First-principles data

formula & symmetry & theory & result \\
\hline
Ba2NiO4 & I4/mmm & MACE-MPA-0 (machine-learned potential) & unit cell volume (14 atoms) 217.0 Å³ \\
Ni2Ti3Zr2 & C2/m & r2SCAN meta-GGA & cell volume V (14 atoms) 238.0 Å³; volume per atom 17.00 Å³ \\
Ru6Hf2B & Fm-3m & r2SCAN meta-GGA & conventional cell volume (36 atoms) 511.9 Å³; volume per atom 14.22 Å³ \\
Al5Ni3IrRu & P1 & r2SCAN meta-GGA & volume of the conventional unit cell 134.8 Å³; number of formula units Z 1; volume per atom 13.48 Å³ \\
NbVO4 & Cmmm & DFT (PBE) & cell volume 133.8 Å³; number of formula units Z 2; volume per atom 11.15 Å³ \\
ScZn4Ge2 & P-3m1 & r2SCAN meta-GGA & unit cell volume 127.7 Å³; number of formula units Z 1; volume per atom 18.24 Å³ \\
aluminum vanadate (AlVO4) & Cmmm & DFT (PBE) & cell volume V (Z = 2) 114.5 Å³; volume per atom 9.545 Å³ \\
BeSrAsH & P3m1 & SevenNet-0 (machine-learned potential) & unit cell volume (Z = 1) 66.72 Å³; volume per atom 16.68 Å³ \\
GeSi4 & R3m & r2SCAN meta-GGA & cell volume V (hexagonal axes, 30 atoms) 618.6 Å³ \\
manganese(II) oxide (MnO) & P-6m2 & r2SCAN+U & unit cell volume 176.2 Å³; number of formula units Z 8; volume per atom 11.01 Å³ \\
W2CdMgO6 & Pmn21 & PET-OMAD-S (machine-learned potential) & unit cell volume 215.6 Å³; number of formula units Z 2; volume per atom 10.78 Å³ \\
Hf2Zr2S5Te3 & Pm & r2SCAN+D3(BJ) & conventional cell volume 312.1 Å³; number of formula units Z 1 \\